Computed values

With GGA-PBEsol, we obtain for Hf₃NbO₈ (Pm-3m, No. 221) a cell volume V (Z = 1) of 125.3 Å³. With GGA-PBEsol, we obtain for F₅SrTi (C2/c, No. 15) a unit cell volume of 456.9 Å³, a number of formula units Z of 4 and a volume per atom of 16.32 Å³. With r²SCAN+D4, we obtain for Ga₂PSb (P-4m2, No. 115) a cell volume of 96.02 Å³, a number of formula units Z of 1 and a volume per atom of 24.01 Å³. With rev-vdW-DF2, we obtain for PdPtTe₄ (P2/m, No. 10) a unit-cell volume (6 atoms) of 149.6 Å³. With r²SCAN, we obtain for HfTa3C4 (Pm-3m) a unit cell volume of 91.40 Å³ and a number of atoms in the cell of 8. Calculations on Ni2AgSn (Fm-3m) with MACE-MPA-0 (machine-learned potential) yield a unit cell volume (Z = 4) of 235.8 Å³. With r²SCAN, we obtain for FLaRuSi (P4/nmm, No. 129) a conventional cell volume of 142.7 Å³, a number of atoms in the cell of 8 and a volume per atom of 17.84 Å³. With AM05, we obtain for Ni3V2O8 (Cmce) a unit cell volume (Z = 4) of 536.6 Å³. With r²SCAN, we obtain for AuMo₄N₂Pd (P-3m1, No. 164) a unit-cell volume of 832.0 Å³ and a number of formula units Z of 8. Calculations on Ni3TlPbS2 (R-3m) with r²SCAN+rVV10 yield a unit cell volume (hexagonal axes, 21 atoms) of 357.8 Å³. With PET-OMat-S (machine-learned potential), we obtain for MoNbW (I4mm, No. 107) a conventional cell volume (Z = 2) of 100.1 Å³. Calculations on BaCaO₆Ti₂ (Fm-3m, No. 225) with GGA-PBEsol yield a unit cell volume of 478.2 Å³ and a number of formula units Z of 4. With optB88-vdW, we obtain for Sn3NbS5Se3 (P3m1) a conventional cell volume (Z = 1) of 282.2 Å³. Calculations on CoIn₂Na₃O₆ (C2/m, No. 12) with PET-OMAD-S (machine-learned potential) yield a cell volume V of 274.7 Å³ and a number of formula units Z of 2. With r²SCAN, we obtain for AsBaCu (P-6m2, No. 187) a volume of the conventional unit cell of 75.07 Å³, a number of formula units Z of 1 and a volume per atom of 25.02 Å³. Calculations on AlCoIrZr (F-43m, No. 216) with HSE06 yield a unit cell volume (Z = 4) of 243.1 Å³.